DFT results

Calculations on HfZrO$_4$ (I4$_1$md) with DFT (r2SCAN) yield a shear modulus of 103 GPa, a Young's modulus of 268 GPa, a Poisson ratio of 0.30, a density of 7.27 g/cm³, a hydrostatic bulk modulus of 216 GPa and a universal anisotropy index of 1.8.
With r2SCAN+rVV10, we obtain for Sc$_{11}$Te$_{16}$ (P2/m) a shear modulus of 30 GPa and a Young's modulus of 73 GPa.
Calculations on Ti$_5$Pd$_6$Al (Immm) with DFT (r2SCAN) yield a shear modulus of 44.0 GPa, a Young's modulus of 121 GPa, a Poisson ratio of 0.38, a density of 8.18 g/cm³, a hydrostatic bulk modulus of 163 GPa and a universal anisotropy index of 2.4.
Calculations on PtCu (P4/mmm) with DFT (r2SCAN) yield a shear modulus of 64.4 GPa, a Young's modulus of 176 GPa, a Poisson ratio of 0.36, a density of 15.9 g/cm³, a hydrostatic bulk modulus of 213 GPa and a universal anisotropy index of 0.92. When PtCu (rhombohedral mineral, R-3m) is measured, the density is 15.63 g/cm³ (calculated from X-ray cell).
Calculations on C$_{12}$H$_{22}$Si$_2$ (P2$_1$/c) with r2SCAN+rVV10 yield a shear modulus of 5.2 GPa, a Young's modulus of 13.1 GPa, a Poisson ratio of 0.26, a density of 1.10 g/cm³, a hydrostatic bulk modulus of 9.0 GPa and a universal anisotropy index of 1.6.
With DFT (r2SCAN), we obtain for NaGdTiO4 (P4/nmm) a shear modulus of 56.8 GPa, a Young's modulus of 148 GPa, a Poisson ratio of 0.30, a density of 5.53 g/cm³, a hydrostatic bulk modulus of 125 GPa and a universal anisotropy index of 0.55.
With r2SCAN+rVV10, we obtain for SrCaCuSb$_2$ (Cmc2$_1$) a shear modulus of 22.1 GPa, a Young's modulus of 56.7 GPa, a Poisson ratio of 0.28, a density of 5.13 g/cm³, a hydrostatic bulk modulus of 40.3 GPa and a universal anisotropy index of 1.3.
With DFT (r2SCAN), we obtain for KPb$_3$SnV$_3$O$_{12}$ (P$\bar{3}$) a shear modulus of 23 GPa and a Young's modulus of 58 GPa.
Calculations on Na$_5$(CN$_2$)$_2$(N$_3$) (I4/mmm) with DFT (r2SCAN) yield a shear modulus of 25 GPa and a Young's modulus of 64 GPa.
With DFT (r2SCAN), we obtain for ScTaPd$_6$ (P4/mmm) a shear modulus of 90.4 GPa, a Young's modulus of 234 GPa, a Poisson ratio of 0.30, a density of 11.6 g/cm³, a hydrostatic bulk modulus of 191 GPa and a universal anisotropy index of 0.28.
With DFT (r2SCAN), we obtain for SrTiV$_2$O$_8$ (P$\bar{3}$m1) a shear modulus of 34.7 GPa, a Young's modulus of 91.3 GPa, a Poisson ratio of 0.32, a density of 3.47 g/cm³, a hydrostatic bulk modulus of 80.2 GPa and a universal anisotropy index of 0.91.
Calculations on CaPt3Cu2 (P6/mmm) with DFT (r2SCAN) yield a shear modulus of 67.9 GPa, a Young's modulus of 178 GPa, a Poisson ratio of 0.31, a density of 12.3 g/cm³, a hydrostatic bulk modulus of 157 GPa and a universal anisotropy index of 0.11.
With DFT (r2SCAN), we obtain for V4AlSnC2 (P-6m2) a shear modulus of 116 GPa, a Young's modulus of 286 GPa, a Poisson ratio of 0.23, a density of 6.16 g/cm³, a hydrostatic bulk modulus of 178 GPa and a universal anisotropy index of 0.05.
With DFT (r2SCAN), we obtain for Ca$_2$GeO$_4$ (Fddd) a shear modulus of 44.8 GPa, a Young's modulus of 117 GPa, a Poisson ratio of 0.31, a density of 3.69 g/cm³, a hydrostatic bulk modulus of 100 GPa and a universal anisotropy index of 1.0. Measurements on Ca2GeO4 (γ, olivine type, Pnma) find a density of 3.53 g/cm³.
With r2SCAN+rVV10, we obtain for Sr$_2$CuAgSb$_2$ (P$\bar{6}$m2) a shear modulus of 35.0 GPa, a Young's modulus of 85.9 GPa, a Poisson ratio of 0.23, a density of 6.06 g/cm³, a hydrostatic bulk modulus of 48.6 GPa and a universal anisotropy index of 0.41.
Calculations on Ba$_5$Ga$_3$Al$_2$Sn (P$\bar{6}$m2) with DFT (r2SCAN) yield a shear modulus of 20.4 GPa, a Young's modulus of 49.8 GPa, a Poisson ratio of 0.22, a density of 4.94 g/cm³, a hydrostatic bulk modulus of 30.1 GPa and a universal anisotropy index of 0.11.
Calculations on ZrRuIrIn (F$\bar{4}$3m) with DFT (r2SCAN) yield a shear modulus of 104 GPa, a Young's modulus of 266 GPa, a Poisson ratio of 0.28, a density of 12.3 g/cm³, a hydrostatic bulk modulus of 206 GPa and a universal anisotropy index of 0.09.
Calculations on Rb$_3$TeF (Pm$\bar{3}$m) with r2SCAN+rVV10 yield a shear modulus of 14.1 GPa, a Young's modulus of 35.0 GPa, a Poisson ratio of 0.24, a density of 4.09 g/cm³, a hydrostatic bulk modulus of 22.5 GPa and a universal anisotropy index of 0.22.
With DFT (r2SCAN), we obtain for Ga2GeO5 (Pnnm) a shear modulus of 63 GPa and a Young's modulus of 163 GPa.
With DFT (r2SCAN), we obtain for KCu$_3$P$_3$O$_8$F$_6$ (C2/c) a shear modulus of 15.3 GPa, a Young's modulus of 39.9 GPa, a Poisson ratio of 0.30, a density of 3.41 g/cm³, a hydrostatic bulk modulus of 30.6 GPa and a universal anisotropy index of 0.71.
Calculations on Ba$_2$LaAl$_2$Sb$_4$ (C2/m) with r2SCAN+rVV10 yield a shear modulus of 18.7 GPa, a Young's modulus of 48.3 GPa, a Poisson ratio of 0.29, a density of 5.34 g/cm³, a hydrostatic bulk modulus of 38.5 GPa and a universal anisotropy index of 0.27.
With DFT (r2SCAN), we obtain for Mg$_3$FePt$_{12}$ (P4/mmm) a shear modulus of 88 GPa and a Young's modulus of 233 GPa.
Calculations on Ba$_2$Ca$_3$Al$_5$Sn (P$\bar{6}$m2) with DFT (r2SCAN) yield a shear modulus of 26.3 GPa, a Young's modulus of 64.6 GPa, a Poisson ratio of 0.23, a density of 3.49 g/cm³, a hydrostatic bulk modulus of 39.0 GPa and a universal anisotropy index of 0.06.
With DFT (r2SCAN), we obtain for Ti5Co6Ni (Immm) a shear modulus of 85.9 GPa, a Young's modulus of 219 GPa, a Poisson ratio of 0.27, a density of 7.04 g/cm³, a hydrostatic bulk modulus of 161 GPa and a universal anisotropy index of 0.21.